Compound, Space group, Case, Theory, Remark, Result
tetragonal LaPd2Sb2, No. 129, -, DFT-r2SCAN, -, plasma frequency 3.83 eV; rms Fermi velocity 6.26 ×10⁵ m/s; resistivity times mean free path 22.0 ×10⁻¹⁶ Ω m²; lowest plasma frequency 3.00 eV; highest plasma frequency 4.18 eV; resistivity times mean free path along best axis 18.3 ×10⁻¹⁶ Ω m²
(10-10)-oriented hexagonal CuPt3Y2 surface, No. 194, 4.7 Å slab, DFT-HSE06, -, work function 3.5 eV
orthorhombic B4GaMo2Ta2, No. 71, -, DFT-r2SCAN, -, volume 11 Å³ per atom
trigonal BaS3Sr2, No. 164, -, DFT-HSE06, -, calculated band gap 3.2 eV
(10-11)-oriented hexagonal Ge3Hf5 surface, No. 193, "top layer a half layer of Hf, then Ge", DFT-r2SCAN, -, outer atoms move out from slab middle (Hf) -0.28 Å
Lu2GeO5, C2/c, -, DFT-r2SCAN, -, bulk modulus 88 GPa
Ti in place of Ni at the interface of NiSi2(001) on Si(001), -, 1.69×10¹⁴ per cm², DFT-HSE06, another sort of site lies lower; an idealized interface; the same calculation in r2SCAN failed its lab check, "energy relative to the main interface site (in place of Ni, in the first atomic layer of NiSi2) 0.00 eV; energy relative to the main interface site (in place of Si, in the second atomic layer of NiSi2) -1.38 eV; energy relative to the main interface site (in place of Ni, in the interior of NiSi2) -0.18 eV"
La2Co5Si4, Fmmm, -, DFT-r2SCAN, -, resistivity times mean free path along worst axis 22.3 ×10⁻¹⁶ Ω m²; spin polarisation of current 64 %
tetragonal AgPt6Sn, No. 123, -, DFT-HSE06, -, density of states within about 0.4 eV of the Fermi level 0.689 states/eV per atom
wurtzite indium antimonide, -, Zr(In), r²SCAN+rVV10 with HSE06 band edges, -, transition level above valence band (+1/0) 0.37 eV; transition level below conduction band (+1/0) 0.00 eV
tetragonal PdPt6Ti, No. 123, "biaxial ε∥ = +2%, (001) plane", EAM (force field), -, lowest optical phonon at the zone centre (negative if imaginary) 63.34 cm⁻¹
orthorhombic Bi2O2S (bismuth oxysulfide), No. 58, free holes, r²SCAN with spin–orbit coupling, "The undoped crystal's own electrons and holes change the coefficient by 10 μV/K or more up to 10¹⁸ per cm³ at 900 K, and the second set's often at heavier doping and lower temperature too. Those values hang on the gap, and on giving electrons and holes the same relaxation time. r2SCAN usually makes a gap too narrow. HSE06 gives these bands a gap of 1.25 eV", Seebeck coefficient at 600 K (doping 1e+18 per cm³) 739 μV/K; Seebeck coefficient at 600 K (doping 1e+19 per cm³) 542 μV/K; Seebeck coefficient at 600 K (doping 1e+20 per cm³) 349 μV/K; Seebeck coefficient at 600 K (doping 1e+21 per cm³) 192 μV/K
monoclinic F2O2Sr2, No. 12, free holes, HSE06 with spin–orbit coupling, -, highest power factor over relaxation time (300 K) 8.4 ×10¹⁰ W/(m K² s); highest power factor over relaxation time (600 K) 14 ×10¹⁰ W/(m K² s); highest power factor over relaxation time (900 K) 20 ×10¹⁰ W/(m K² s)
K2Te(111) with a Mg(0001) overlayer, -, -, r²SCAN+rVV10, this method failed a lab check: work of separation, work of separation 0.237 J/m²
melt-quenched amorphous Al25Ti12.5O62.5, -, -, r²SCAN+rVV10, a learned potential made the glass; this method failed its lab check; its conductivities tend to be low, Allen-Feldman thermal conductivity (100 K) 0.539 W/(m K); Allen-Feldman thermal conductivity (150 K) 0.847 W/(m K); Allen-Feldman thermal conductivity (200 K) 1.08 W/(m K); Allen-Feldman thermal conductivity (250 K) 1.26 W/(m K); Allen-Feldman thermal conductivity (400 K) 1.55 W/(m K); Allen-Feldman thermal conductivity (500 K) 1.65 W/(m K)
tetragonal Mn4RhTa5, No. 123, -, DFT-r2SCAN, -, mean field temperature 89 K; Curie Weiss temperature 89 K
(100)-oriented tetragonal GeHgK2Se4 surface, No. 121, 11.9 Å slab, DFT-HSE06, -, calculated band gap 2.6 eV
hexagonal GaN(11-20) with a LaCuO3(01-12) overlayer, -, -, r²SCAN+rVV10, -, shortest distance across 1.94 Å; interface dipole -2.53 eV
rhombohedral Ge2Sn3, No. 160, -, DFT-r2SCAN, without LO-TO splitting, highest zone-center phonon frequency 228 cm⁻¹
BeMgGeTe4, I-4, -, DFT-HSE06, -, lowest optical phonon at the zone centre (negative if imaginary) 58.41 cm⁻¹
interface between Sb(0001) and fluorite-structured NiSi2(111), -, -, r²SCAN+rVV10, -, work of separation 0.64 J/m²; work of adhesion (at most twice the metal's surface energy) 0.60 J/m²; contact angle 0 degrees; spacing 2.41 Å
K2Pb3Cl8, C2/m, -, r²SCAN+rVV10 shifted to the HSE06 gap, -, refractive index at 589 nm (at 9° from a) 1.85; refractive index at 589 nm (nearly perpendicular to the ab plane) 1.86; refractive index at 589 nm (along b) 1.87
Ac2Lu2Te5S, Cm, -, r²SCAN+D3(BJ)-ATM, -, volume 33 Å³ per atom
monoclinic H5K2Na3, No. 12, -, DFT-r2SCAN, -, field gradient Vzz (K) -0.69 ×10²¹ V/m²; field gradient's asymmetry (K) 0.24; quadrupole coupling size (K) 1.01 MHz; highest NQR line (K) 0.511 MHz